Computed values

Compound  Space group  Functional  Birefringence Δn (λ = 193 nm, HSE06 bands)  Index of refraction at λ = 193 nm (HSE06)
4H-zinc sulfide  -  HSE06  0.014  2.94
orthorhombic lithium chromate  Pmn2_1, no. 31  HSE06  0.206  2.18